DFT results

C<sub>18</sub>H<sub>28</sub>CoN<sub>14</sub>O<sub>2</sub>S<sub>2</sub> (No. 2) by r²SCAN+rVV10 -> average electron effective mass 30.00 m_0
Li<sub>5</sub>NCl<sub>2</sub> (No. 166) by r2SCAN meta-GGA -> average electron effective mass 0.48 m_0
ScSbO<sub>4</sub> (No. 65) by WC -> average electron effective mass 0.32 m_0
Al<sub>2</sub>GaScN<sub>4</sub> (No. 111) by SCAN+rVV10 -> average electron effective mass 0.31 m_0
Cu<sub>2</sub>Te<sub>2</sub>O<sub>5</sub>Cl<sub>2</sub> (No. 81) by r2SCAN meta-GGA -> average electron effective mass 27.00 m_0
CdSbO2Cl (C2/m) by r²SCAN+D3(BJ)-ATM -> average electron effective mass 0.59 m_0
ZrHfS<sub>2</sub>Se<sub>2</sub> (No. 6), atomically thin sheet, 1 layer by rVV10 (remark: doubtful) -> average electron effective mass 0.45 m_0
NaK<sub>3</sub>Rb<sub>2</sub>F<sub>6</sub> (No. 5) by HSE06 hybrid DFT -> average electron effective mass 0.55 m_0